Calculated properties

Formula & Space group & Functional & Result \\
\hline
hafnium tungsten oxide HfWO₄ & P4/mmm, no. 123 & BLYP & cell volume V (6 atoms) 65.44 Å³ \\
NbZr₃Ga₂ intermetallic & Fmm2, no. 42 & r²SCAN & volume of the unit cell (24 atoms) 465.6 Å³; volume per atom 19.40 Å³ \\
Sc2MoN4 & Fddd & HSE06 & volume of the unit cell (Z = 8) 713.3 Å³; volume per atom 12.74 Å³ \\
VAgGa intermetallic & P4/nmm, no. 129 & HSE12 & volume of the conventional unit cell 91.22 Å³; number of atoms in the cell 6; volume per atom 15.20 Å³ \\
CoSi26C27 & F-43m & r²SCAN & unit cell volume (Z = 4) 2236 Å³ \\
C₁₂H₆Se₆ & C2/c, no. 15 & LDA & volume of the conventional unit cell (96 atoms) 1347 Å³ \\
HgZnSSe & P3m1, no. 156 & LDA & volume of the conventional unit cell 185.5 Å³; number of formula units Z 2 \\
strontium copper nitride SrCuN & Pnma, no. 62 & r2SCAN+rVV10 & unit cell volume (36 atoms) 630.4 Å³; volume per atom 17.51 Å³ \\
β-K2SO4-type Rb₂ZnBr₄ & - & r2SCAN+rVV10 & unit cell volume 953.4 Å³; number of atoms in the cell 28 \\
potassium zinc oxide K₂Zn₃O₄ & C2/c, no. 15 & r2SCAN+rVV10 & volume of the conventional unit cell 512.3 Å³; number of atoms in the cell 36 \\
RbNa2Au3BiP & R3m & HSE06 & volume of the conventional unit cell (hexagonal axes, 24 atoms) 639.0 Å³ \\
HoCuW2O8 & P2/c & r²SCAN & conventional cell volume 289.2 Å³; number of formula units Z 2 \\